CuFO₄PSr in P2₁2₁2₁, No. 19
functional: r²SCAN+U
remark: the magnetic order is undecided
total magnetic moment: 1.00 μB/formula unit

thiospinel CoRh2S4 in Fd-3m
functional: r²SCAN
total magnetic moment per formula unit: 0.00 μB

CaCoIrLa in Amm2, No. 38
functional: LDA+SOC
magnetic moment per formula unit: 0.49 μB

CoO₈P₂Ti in P1, No. 1
functional: r²SCAN+U
magnetic moment: 1.00 μB per formula unit

CuKSc₂Te₄ in R3m, No. 160
functional: r²SCAN+rVV10
net moment: 0.00 μB per formula unit

GeS₄Se₄V₄ in F-43m, No. 216
functional: r²SCAN
total magnetic moment: 0.00 μB/formula unit

Ca3SnS4 in I4132
functional: r²SCAN+rVV10
magnetic moment: 0.00 μB per formula unit

Ni2InGe in P21/m
functional: r²SCAN
net moment: 0.00 μB/formula unit

Cr₃Cs₂KTe₆ in C2/m, No. 12
functional: rMS-RPBEl
remark: another spin order may be lower
magnetic moment: 9.0 μB per formula unit

MgPd2Sn2 in P-4m2
functional: PBEsol
net magnetic moment per formula unit: 0.00 μB

Mg4ZnO5 in C2/m
functional: HSE06
magnetic moment per formula unit: 0.00 μB

AlCdF₇Mn in P2₁/m, No. 11
functional: r²SCAN+U
magnetic moment: 0.00 μB per formula unit